{"formula": "Mg2Cd", "sg": "#15", "xc": "r2SCAN+SOC", "volume [Å³/atom]": 21.4}
{"formula": "Rb3Ce(PO4)2", "sg": "#164", "xc": "r2SCAN+U", "magnetisation [T]": 0.049}
{"formula": "Cd2ZnS3", "sg": "Imm2", "case": "Li on Cd's site", "xc": "r2SCAN with HSE06 band edges", "zero phonon line (electron capture at charge 0) [eV]": 2.10, "relaxation energy (electron capture at charge 0) [eV]": 0.53, "mean phonon energy (electron capture at charge 0) [meV]": 25, "lower bound on the Huang Rhys factor (electron capture at charge 0)": 21.5, "classical barrier to nonradiative capture (electron capture at charge 0) [eV]": 1.17, "emission peak if radiative (electron capture at charge 0) [eV]": 1.57}
{"formula": "In3AlN4", "sg": "#8", "case": "In 3d5/2 core level", "xc": "hybrid DFT (HSE06)", "binding energy from the valence band top [eV]": 440.05}
{"formula": "YNiAl5", "sg": "#123", "xc": "DFT (r2SCAN)", "resistivity times mean free path along worst axis [×10⁻¹⁶ Ω m²]": 29.7}
{"formula": "BaSrNi2O6", "sg": "#187", "xc": "DFT (r2SCAN)", "powder d [pm/V]": 0.31, "largest d with pump and harmonic polarised alike [pm/V]": 0.45, "Miller ratio [pm/V]": 0.003}
{"formula": "Mg2TlIn", "sg": "R-3m", "xc": "DFT (r2SCAN)", "mean Bader basin volume (Mg) [Å³]": 8.8, "mean Bader basin volume (Tl) [Å³]": 38.7, "mean Bader basin volume (In) [Å³]": 39.2}
{"formula": "BaYGa3O7", "sg": "#35", "xc": "DFT (r2SCAN)", "electron mass (along b) [m_e]": 0.38, "electron mass (along c) [m_e]": 0.40, "electron mass (along a) [m_e]": 0.41}
{"formula": "MgBe13", "sg": "#226", "xc": "DFT (r2SCAN)", "unscreened plasma energy of free electrons [eV]": 3.64, "lowest plasmon [eV]": 18.01, "sunlight absorbed by an opaque piece [%]": 44, "daylight through a 10 nm film [%]": 12, "mean interband ε2 from 800 to 2500 nm": 17}
{"formula": "TiNbAl2", "sg": "#119", "xc": "DFT (r2SCAN)", "field gradient Vzz (Ti) [×10²¹ V/m²]": -4.44, "field gradient's asymmetry (Ti)": 0.00, "quadrupole coupling size (Ti) [MHz]": 26.5, "highest NQR line (Ti) [MHz]": 5.69, "field gradient Vzz (Nb) [×10²¹ V/m²]": -11.2, "field gradient's asymmetry (Nb)": 0.00}
{"formula": "Ti6PtAu", "sg": "#200", "xc": "r2SCAN+DMFT at 600 K with a fixed double counting", "magnetic ions' share of the states at the poorer edge of the gap by DMFT, taken as 0 if there is no gap or a wide band sets it [%]": 0.00}
{"formula": "pyrite-type GeN2", "sg": "#205", "case": "uniaxial strain ε = -2% along [111]", "xc": "r2SCANh", "calculated smallest direct gap [eV]": 4.525, "median energy of the optical transitions [eV]": 10.05}
{"formula": "MgCdGe2As4", "sg": "#82", "xc": "GW (G0W0 from r2SCAN)", "calculated least direct gap [eV]": 1.20, "quasiparticle weight at valence top": 0.76, "quasiparticle weight at conduction bottom": 0.77, "calculated band gap with spin-orbit coupling [eV]": 1.14, "calculated least direct gap with spin-orbit coupling [eV]": 1.14}
{"formula": "CsH3", "sg": "#63", "xc": "hybrid DFT (HSE06)", "calculated least direct gap [eV]": 3.92, "calculated band gap with spin-orbit coupling [eV]": 3.89}
{"formula": "glassy Se-S-Ge (30 at.% S and 19 at.% Ge, balance Se)", "xc": "r2SCAN with HSE06's shift", "remark": "a learned potential made the glass", "refractive index at 1550 nm": 2.350}
{"formula": "CdMnI4", "sg": "#12", "xc": "r2SCAN+U+rVV10", "hole mass (along b) [m_e]": 0.40, "hole mass (at 4° from the normal to the ab plane) [m_e]": 5.7, "hole mass (at 4° from a) [m_e]": 18}
{"formula": "Ag2Ni3Sn2", "sg": "#166", "xc": "DFT (r2SCAN)", "formation energy [eV/atom]": 0.00}
{"formula": "Y2IrGe2", "sg": "#12", "xc": "DFT (r2SCAN)", "states at the Fermi level [per eV per atom]": 0.39}
{"formula": "La2NiAs2", "sg": "#194", "xc": "DFT (r2SCAN)", "sunlight absorbed by an opaque piece [%]": 59, "daylight through a 10 nm film [%]": 34, "width of hyperbolic range [eV]": 0.00, "mean interband ε2 from 800 to 2500 nm": 11}
{"formula": "Al4V2O9", "sg": "#165", "xc": "derived from the RPA on the spins' coupling (on r2SCAN+U's orbitals)", "remark": "too small to rank the orders", "lead of the best antiparallel order over parallel spins by the RPA [meV per magnetic atom]": 2}
{"formula": "Ta6Nb5Rh", "sg": "Immm", "xc": "DFT (r2SCAN)", "colour CIELAB (L*)": 81, "colour CIELAB (a*)": 2, "colour CIELAB (b*)": 4, "colour CIELAB (C*)": 5}
{"formula": "KYGeS4", "sg": "#4", "xc": "r2SCAN+rVV10", "hole mass (along b) [m_e]": 0.34, "hole mass (at 8° from a) [m_e]": 4.1, "hole mass (at 8° from the normal to the ab plane) [m_e]": 12}
{"formula": "Y3AlO6", "sg": "Cmc21", "xc": "DFT (r2SCAN)", "lattice thermal conductivity along b at 300 K by the Boltzmann equation in r2SCAN [W/(m K)]": 4.03, "lattice thermal conductivity along c at 300 K by the Boltzmann equation in r2SCAN [W/(m K)]": 6.62, "free path beyond which half of the heat is carried at 300 K by the Boltzmann equation in r2SCAN [nm]": 41.6, "mean lattice thermal conductivity with one isotope of each element at 300 K by the Boltzmann equation in r2SCAN [W/(m K)]": 5.32, "share of the heat-carrying phonons' scattering that is by four-phonon collisions at 300 K by the Boltzmann equation in r2SCAN [%]": 5.3, "lattice thermal conductivity in its best direction at 300 K by the Boltzmann equation in r2SCAN [W/(m K)]": 6.62}
{"formula": "dicopper oxide (Cu2O)", "sg": "#224", "xc": "DFT-PBEsol", "lowest optical phonon at the zone centre (negative if imaginary) [cm⁻¹]": 68.02}
{"formula": "strontium orthogermanate (Sr2GeO4)", "sg": "#14", "case": "P substitutional on O (site 1 of 4), 1/16 substitution", "xc": "r2SCAN+rVV10", "substitution energy [eV]": 5.90}
{"formula": "RhPd2Pt2", "sg": "#166", "xc": "DFT (r2SCAN)", "mean interband ε2 from 800 to 2500 nm": 71}
{"formula": "HoErO2Se", "sg": "#11", "xc": "DFT (r2SCAN)", "electron mass (at 16° from c) [m_e]": 0.50, "electron mass (along b) [m_e]": 0.96, "electron mass (at 16° from the normal to the bc plane) [m_e]": 1.2}
{"formula": "K2NHS2O7", "sg": "#14", "xc": "r2SCAN + SOC", "valence spin splitting [meV]": 0.00, "valence spin splitting coefficient α [eV Å]": 0.00, "conduction spin splitting [meV]": 0.00, "conduction spin splitting coefficient α [eV Å]": 0.00}
{"formula": "Mg8Pd2Sn", "sg": "#44", "xc": "DFT (r2SCAN)", "reflectance (450 nm) [%]": 72, "reflectance (550 nm) [%]": 72, "reflectance (633 nm) [%]": 67, "reflectance (650 nm) [%]": 67}
{"formula": "Nb0.5Zr0.5C", "sg": "#225", "case": "random alloy", "xc": "DFT (r2SCAN)", "mixing energy [meV/atom]": -8.2, "interaction parameter [eV per shared site]": -0.065, "density [g/cm³]": 7.14, "volume above Vegard's law [%]": -0.4}
{"formula": "Pb2CdSTe2", "sg": "P-3m1", "case": "(11-20) surface, 13.0 Å film", "xc": "optB86b-vdW", "remark": "doubtful: the cells may differ in a second way, such as a distortion that only some of them made, so their differences needn't come from the stated change", "calculated smallest direct gap [eV]": 1.205}
{"formula": "Cr8Rh", "sg": "#139", "xc": "r2SCAN + SOC", "orbital moments (spins along a, Rh) [μB]": -0.040}